Simulation summary

RbMgBO3 (space group P213)
functional: r²SCAN
volume of the unit cell: 332.6 Å³
number of formula units Z: 4

CsHoBeS3 (space group Cmcm, no. 63)
functional: r2SCAN+rVV10
volume of the unit cell: 608.4 Å³
number of atoms in the cell: 24

RuRhPt4Al6 (space group I4/mmm, no. 139)
functional: GGA-PBEsol
volume of the unit cell: 334.9 Å³
number of atoms in the cell: 24
volume per atom: 13.95 Å³

WMoIrCo5 (space group Amm2, no. 38)
functional: GGA-PBEsol
volume of the unit cell (Z = 2): 187.8 Å³

KAuF6 (space group R-3m, no. 166)
functional: r²SCAN
volume of the unit cell (hexagonal axes, Z = 3): 363.0 Å³

InNbC2 (space group P63mc)
functional: PET-MAD-S 1.6+D3(BJ) (machine-learned potential)
volume of the unit cell: 121.7 Å³
number of formula units Z: 2

VH (space group I-4m2, no. 119)
functional: r²SCAN
volume of the unit cell (Z = 2): 32.96 Å³

BaMgCoF7 (space group P21/c, no. 14)
functional: r2SCAN+U
volume of the unit cell: 514.8 Å³
number of atoms in the cell: 40

Cu6NBr3 (space group Fm-3m)
functional: GGA-PBEsol
volume of the unit cell (Z = 4): 658.7 Å³
volume per atom: 16.47 Å³

SeS5 (space group C2, no. 5)
functional: PBE+D3(BJ)
volume of the unit cell: 286.5 Å³
number of atoms in the cell: 12
volume per atom: 23.87 Å³

Sc3Y2Ga2N7 (space group R3m, no. 160)
functional: r²SCAN
volume of the unit cell (hexagonal axes, Z = 3): 494.0 Å³

Ga4TeSe2S (space group R3m)
functional: PBE+D3(BJ)
volume of the unit cell (hexagonal axes): 599.8 Å³
number of formula units Z: 3
volume per atom: 24.99 Å³

Ag2CdSnSe3S (space group Cm)
functional: r²SCAN
volume of the unit cell (16 atoms): 433.3 Å³

FeCo2Se4 (space group C2/m, no. 12)
functional: GGA-PBE
volume of the unit cell: 232.9 Å³
number of atoms in the cell: 14

Ti3CN2 (space group I4/mmm, no. 139)
functional: PET-OMAD-S (machine-learned potential)
volume of the unit cell: 113.5 Å³
number of atoms in the cell: 12

6H-ZnS (space group P63mc, no. 186)
functional: Stillinger-Weber (force field)
volume of the unit cell: 237.0 Å³
number of formula units Z: 6